Computed values

C2 Ta1 Ti1 (No. 123), (1,1) superlattice / PBEsol / near-Fermi-level density of states (DOS, window half-width ≈ 0.4 eV) 0.290 states/eV per atom / Drude plasma energy ħω_p averaged over directions 6.286 eV / in-plane Drude plasma frequency 6.291 eV / unscreened plasma frequency along c 6.278 eV / ρ0λ averaged over transport directions 9.287 10⁻¹⁶ Ω m² / resistivity–mean free path product in the basal plane 9.274 10⁻¹⁶ Ω m²
pyrite-type iridium ditelluride / r²SCAN / ρ 10.81 g cm⁻³ / decomposition energy ΔEd (compound minus competing phases) 98 meV atom⁻¹ / energy of cohesion 4.14 eV/atom / Fermi-level density of states 0.78 per eV per atom; vs observed: IrTe2 (P-3m1): density = 10.3 g/cm³ (X-ray density)
Cu1 Li3 (No. 221) / AM05 (remark: doubtful: it includes the strain energy of another functional's geometry) / enthalpy of mixing ΔH_mix with respect to pure Fm-3m lithium and Fm-3m copper 97.04 meV atom⁻¹
Cu1 Ge2 P2 (No. 141) / PBEsol, Reuss's bound at 300 K / PBEsol Reuss bulk modulus KR at 300 K 83.8 GPa